First-principles data

At the PBEsol+DMFT level, RuCoCu2Al5 [Imm2, orthorhombic] shows an electronic specific heat coefficient of 20.664 mJ/(mol K²). According to PBEsol+DMFT, PdCu4Ni2 [P-1, triclinic] has an electronic specific heat coefficient of 18.053 mJ/(mol K²). At the PBEsol+DMFT level, SrFeRhAs2 [F222, orthorhombic] (ordered I-4m2 structure) shows an electronic specific heat coefficient of 8.680 mJ/(mol K²). According to PBEsol+DMFT, TiCoSb [P4/nmm, tetragonal] has an electronic specific heat coefficient of 3.648 mJ/(mol K²). According to PBEsol+DMFT, the (11-20) surface plane of IrCo [P-6m2, hexagonal] (d_slab = 4.0 Å) has an electronic specific heat coefficient of 50.36 mJ/(mol K²). At the PBEsol+DMFT level, Ni3ZnSi2 [P6/mmm, hexagonal] shows an electronic specific heat coefficient of 8.514 mJ/(mol K²). At the PBEsol+DMFT level, Co3PdNi4 [C2/m] (at 5 GPa) shows an electronic specific heat coefficient of 166.40 mJ/(mol K²). According to PBEsol+DMFT, ordered Co4Zn0.5Cd0.5Si3 [R3, rhombohedral] has an electronic specific heat coefficient of 28.096 mJ/(mol K²).